Calculated properties

r2SCAN+D3(BJ) run on VSeCl in No. 12 (remark: doubtful: it relaxed to a cell whose proportions differ from the given one's by over 8%) finished: max. atomic spin moment ms = 1.950 μB
r2SCAN meta-GGA run on IrRuCaAs₂ in No. 119 finished: EFG Vzz (Ca) = -1.30 ×10²¹ V/m², EFG asymmetry parameter η at the Ca site = 0.00, size of the Ca NMR quadrupolar coupling CQ = 1.29 MHz, highest-frequency Ca NQR line = 0.276 MHz, EFG asymmetry parameter η at the Ru site = 0.00
r2SCAN with HSE06 band edges run on SrZnAsF in P4/nmm, Co on Zn's site, in the growth that favours it most finished: defect formation energy at the valence band maximum (q = +2) = 0.72 eV, defect formation energy at the valence band maximum (q = 0) = 0.38 eV, defect formation energy at the valence band maximum (q = -1) = 1.17 eV, defect formation energy at the valence band maximum (q = -2) = 3.21 eV
HSE06 hybrid DFT run on beta-Ga2O3 in C2/m, C on O's site next to Cl on O's site (remark: shallow levels aren't counted) finished: min. stable charge state = -1 e
HSE06 hybrid DFT run on DyCe₃K₄S₈ in No. 166 (remark: 4f levels left out) finished: computed band gap = 2.9 eV
r2SCAN with HSE06 band edges run on CaB₄S₇ in No. 31, point defect V(Ca) finished: luminescence band width at room temperature for capture of an electron by the defect with charge -1 = 0.35 eV
r2SCAN meta-GGA run on SnTi₄N₂ in No. 63 finished: volume = 13 Å3/atom
r2SCAN meta-GGA run on Pt₃Y in No. 194 finished: N(EF) including spin-orbit coupling = 0.85 per eV per atom, spin-orbit-corrected cohesive energy E_coh = 5.87 eV/atom
optB86b-vdW run on Rh₃Ti₂Mg in No. 123, point defect Ti(Rh)⁰ (next to 4 Mg, 6 Rh and 4 Ti), 24-atom cell finished: DOS within ~0.4 eV of EF = 0.840 states/eV per atom
r2SCAN meta-GGA run on MgBaSiS₄ in No. 11 finished: stiffness coefficient c44 = 19.3 GPa, stiffness coefficient c55 = 23.3 GPa, stiffness coefficient c66 = 13.8 GPa, stiffness coefficient c15 = -12.5 GPa, stiffness coefficient c25 = -3.7 GPa, stiffness coefficient c35 = 1.0 GPa
r2SCAN meta-GGA run on MoTaSr₂O₆ in No. 87 finished: volume = 13 Å3/atom
r2SCAN meta-GGA run on Pd₆Mn₂B in No. 123 finished: EFG Vzz (Mn) = -0.09 ×10²¹ V/m², EFG asymmetry parameter η at the Mn site = 0.00, size of the Mn NMR quadrupolar coupling CQ = 0.680 MHz, highest-frequency Mn NQR line = 0.204 MHz, EFG Vzz (B) = -0.31 ×10²¹ V/m², EFG asymmetry parameter η at the B site = 0.00
r2SCAN+rVV10 run on P63mc ZnO(11-20) on P63/mmc K3P(10-10) finished: interface separation energy = 0.89 J m⁻², smallest cross-interface atomic separation = 2.24 Å, interface dipole potential = 2.35 eV
r2SCAN+rVV10 run on PtBr₂ in No. 166 finished: energy spacing of the two uppermost valence bands = 0.00 eV
r2SCAN+rVV10 run on ZnAg₂SiTe₄ in No. 82 finished: magnetic moment per atom = 0.0 Bohr magnetons per atom
r2SCAN meta-GGA run on Pt₃RhY₂Ge₄ in No. 115 finished: stiffness coefficient c11 = 189 GPa, stiffness coefficient c12 = 114 GPa, stiffness coefficient c13 = 140 GPa, stiffness coefficient c33 = 192 GPa, stiffness coefficient c44 = 51.3 GPa, stiffness coefficient c66 = 61.3 GPa
r2SCAN+U run on CrSe₃O₈H in No. 14 finished: hole effective mass perpendicular to the bc plane = 5.2 m_0
HSE06 hybrid DFT run on Au₂NaPSe₄ in No. 23 finished: computed band gap = 1.6 eV
r2SCAN meta-GGA run on LaCl₂F in No. 15 finished: La 5d orbital occupancy per atom = 1.1, occupied La 5d band center relative to the valence band maximum = -2.38 eV, La 4f orbital occupancy per atom = 0.2, occupied La 4f band center relative to the valence band maximum = -1.78 eV, Cl 3p orbital occupancy per atom = 5.4, occupied Cl 3p band center relative to the valence band maximum = -1.11 eV
HSE06 + spin-orbit coupling run on Hf2TeS6 in C2/m, holes finished: S at carrier concentration 1e+18 cm⁻³ and T = 900 K = 722 μV/K, S at carrier concentration 1e+19 cm⁻³ and T = 900 K = 524 μV/K, S at carrier concentration 1e+20 cm⁻³ and T = 900 K = 326 μV/K, S at carrier concentration 1e+21 cm⁻³ and T = 900 K = 129 μV/K
HSE06 + spin-orbit coupling run on scheelite-type WBaO₄, conduction electrons finished: (PF/τ)_max (300 K) = 17 ×10¹⁰ W/(m K² s), (PF/τ)_max (600 K) = 26 ×10¹⁰ W/(m K² s), (PF/τ)_max (900 K) = 26 ×10¹⁰ W/(m K² s)
HSE06 + spin-orbit coupling run on InCo₂Nb₂Sb in No. 122 finished: electrical conductivity per relaxation time σ/τ of the undoped material at 600 K = 0.0010 ×10¹⁸ per Ω m s, electrical conductivity per relaxation time σ/τ of the undoped material at 900 K = 0.036 ×10¹⁸ per Ω m s
r2SCAN meta-GGA run on AlZr₂Ge₃ in No. 38 finished: real permittivity ε′ at 633 nm = 11, ε″(633 nm) = 21
r2SCAN meta-GGA run on Ti₇LiRb₃O₁₆ in No. 1 finished: volume = 14 Å3/atom